Calculations on Hf<sub>4</sub>Ta<sub>2</sub>TiZrGe<sub>4</sub> (Pmm2) with DFT-PBEsol yield a volume of the unit cell of 216.2 Å³ and a number of formula units Z of 1.

With DFT-r2SCAN, we obtain for Cu<sub>2</sub>MgCa<sub>2</sub> (C2/c) a volume of the unit cell (Z = 4) of 461.2 Å³ and a volume per atom of 23.06 Å³.

Calculations on Co<sub>2</sub>Na<sub>5</sub>F<sub>12</sub> (P1) with r2SCAN+U yield a volume of the unit cell of 240.7 Å³, a number of formula units Z of 1 and a volume per atom of 12.67 Å³.

Calculations on chalcopyrite ZnSiN<sub>2</sub> with DFT-PBEsol (remark: doubtful: it relaxed to a cell whose proportions differ from the given one's by over 8%) yield a volume of the unit cell of 163.7 Å³ and a number of formula units Z of 4.

Calculations on ordered HgSe<sub>0.5</sub>Te<sub>0.5</sub> (P-4m2) with Stillinger-Weber (force field) yield a volume of the unit cell of 123.3 Å³, a number of atoms in the cell of 4 and a volume per atom of 30.84 Å³.

Calculations on Pd (Fm-3m) with DFT-PBEsol yield a volume of the unit cell (4 atoms) of 58.34 Å³.

Calculations on HfAs<sub>2</sub>O<sub>5</sub> (C2/c) with DFT-r2SCAN yield a volume of the unit cell of 459.2 Å³ and a number of atoms in the cell of 32.

Calculations on As<sub>2</sub>TeSe<sub>2</sub> (Cm) with r2SCAN+D4 yield a volume of the unit cell (10 atoms) of 295.3 Å³.

With r2SCAN+D3(BJ), we obtain for Ga<sub>4</sub>Te<sub>2</sub>SeS (R3m) a volume of the unit cell (hexagonal axes) of 637.9 Å³ and a number of atoms in the cell of 24.

Calculations on Ga<sub>4</sub>GeSb<sub>2</sub>Te (I-42m) with r2SCAN+rVV10 yield a volume of the unit cell of 437.1 Å³, a number of formula units Z of 2 and a volume per atom of 27.32 Å³.

With DFT-PBEsol, we obtain for MoNb<sub>3</sub>W<sub>4</sub> (Cm) a volume of the unit cell (16 atoms) of 259.1 Å³.

With r2SCAN+D3(BJ), we obtain for Sn2TiS4Te2 (C2/m) a volume of the unit cell (18 atoms) of 466.4 Å³.